{"formula": "La₂RhZn₃", "sg": "Pmm2, no. 25", "xc": "r2SCAN", "density of states at the Fermi level [per eV per atom]": 0.73}
{"formula": "Hf4C3S", "sg": "R-3m", "xc": "r2SCAN", "density of states at the Fermi level [per eV per atom]": 0.25}
{"formula": "Rh3IrPt4", "sg": "I4/mmm", "xc": "r2SCAN", "density of states at the Fermi level [per eV per atom]": 1.49}
{"formula": "Cu₂ScS₃", "sg": "C2/m, no. 12", "xc": "r2SCAN", "density of states at the Fermi level [per eV per atom]": 0.58}
{"formula": "Sc₄As₃", "sg": "I4̄3d, no. 220", "xc": "r2SCAN", "density of states at the Fermi level [per eV per atom]": 0.64}
{"formula": "SrLa₂MgCo", "sg": "P4/mmm, no. 123", "xc": "r2SCAN", "density of states at the Fermi level [per eV per atom]": 0.70}
{"formula": "Pt₃Ga₂", "sg": "P6₃/mmc, no. 194", "xc": "r2SCAN", "density of states at the Fermi level [per eV per atom]": 0.12}
{"formula": "Zr₅BBi₃", "sg": "P6₃/mcm, no. 193", "xc": "r2SCAN", "density of states at the Fermi level [per eV per atom]": 0.32}
{"formula": "TbNi₄P₂", "sg": "P4₂/mnm, no. 136", "xc": "r2SCAN", "density of states at the Fermi level [per eV per atom]": 0.73}
{"formula": "Y₃NiIn₃Si₂", "sg": "P6̄2m, no. 189", "xc": "r2SCAN", "density of states at the Fermi level [per eV per atom]": 0.50}
{"formula": "Co19Si8B4", "sg": "C2", "xc": "r2SCAN", "density of states at the Fermi level [per eV per atom]": 0.29}
{"formula": "Ba₄IrAu", "sg": "I4/mcm, no. 140", "xc": "r2SCAN", "density of states at the Fermi level [per eV per atom]": 0.50}
{"formula": "YbMgAu", "sg": "Pnma, no. 62", "xc": "r2SCAN", "density of states at the Fermi level [per eV per atom]": 0.74}
{"formula": "Sr₅LaIn₆", "sg": "Cmmm, no. 65", "xc": "r2SCAN", "density of states at the Fermi level [per eV per atom]": 0.54}
{"formula": "ordered CoSb₀.₅As₀.₅", "sg": "Pmma, no. 51", "xc": "r2SCAN", "density of states at the Fermi level [per eV per atom]": 0.47}
{"formula": "CaPdZn₂Ga", "sg": "Imm2, no. 44", "xc": "r2SCAN", "density of states at the Fermi level [per eV per atom]": 0.41}